Calculated properties

## La2LuO3 (P-3m1)
PBEsol results
conventional cell volume: 90.70 Å³
number of formula units Z: 1
volume per atom: 15.12 Å³

## Rb2GeS3 (C2/m)
r2SCAN results
conventional cell volume (24 atoms): 745.2 Å³

## LaAuPdIn (R3m)
PBEsol results
conventional cell volume (hexagonal axes, Z = 3): 267.8 Å³

## CaIr2O6 (P-31m)
r²SCAN+D3(BJ)-ATM results
conventional cell volume (Z = 1): 114.8 Å³

## HfZr4Zn (P4/mmm)
PBEsol results
conventional cell volume: 124.4 Å³
number of formula units Z: 1

## Ba2Au2BiAs (P-6m2)
r²SCAN+rVV10 results
conventional cell volume (6 atoms): 178.6 Å³
volume per atom: 29.77 Å³

## HgZn3S4 (Cm)
Stillinger-Weber (force field) results
conventional cell volume (16 atoms): 338.7 Å³

## VPdCuP2 (Pmn2_1)
r²SCAN+rVV10 results
conventional cell volume: 271.4 Å³
number of atoms in the cell: 20

## CsBe2BO3F2 (R32)
PET-MAD-S 1.6 (machine-learned potential) results
conventional cell volume (hexagonal axes): 366.4 Å³
number of atoms in the cell: 27

## TaNb2C3 (Immm)
PBEsol results
conventional cell volume: 131.7 Å³
number of formula units Z: 2

## LiLuO2 (P2_1/c)
HSE06 results
conventional cell volume (16 atoms): 167.5 Å³

## orthorhombic potassium cyanide (Pmmn)
HSE06 results
conventional cell volume: 138.9 Å³
number of atoms in the cell: 6
volume per atom: 23.15 Å³

## As2Sb2S3Te3 (C2/m)
PBE+D3(BJ) results
conventional cell volume: 510.5 Å³
number of formula units Z: 2

## Ta2WCrN2 (P4mm)
PBEsol results
conventional cell volume: 69.19 Å³
number of atoms in the cell: 6
volume per atom: 11.53 Å³

## CoPt2 (I4_1/amd)
r2SCAN results
conventional cell volume: 340.3 Å³
number of formula units Z: 8

## ZnAlSbTe (Cm)
r2SCAN results
conventional cell volume (Z = 2): 231.0 Å³

## NaBS2 (sodium metathioborate) (P2_1/c)
PBEsol results
conventional cell volume (16 atoms): 398.4 Å³

## hexagonal gadolinium oxysulphide
r2SCAN results
conventional cell volume: 85.80 Å³
number of formula units Z: 1

## In6Ga4Te25 (I-4)
r²SCAN+rVV10 results
conventional cell volume (70 atoms): 2321 Å³

## pilsenite (Bi4Te3) (R-3m)
HSE06 results
conventional cell volume (hexagonal axes): 740.5 Å³
number of atoms in the cell: 21

## LaRuCuB2 (I-4m2)
HSE06 results
conventional cell volume: 145.3 Å³
number of atoms in the cell: 10

## HfWO5 (Pm)
r2SCAN results
conventional cell volume: 179.3 Å³
number of formula units Z: 2

## WO3 (tungstia) (P4/nmm)
r²SCAN+rVV10 results
conventional cell volume (8 atoms): 111.4 Å³
volume per atom: 13.92 Å³

## W4Ru3Co (Fmmm)
r2SCAN results
conventional cell volume (Z = 4): 458.9 Å³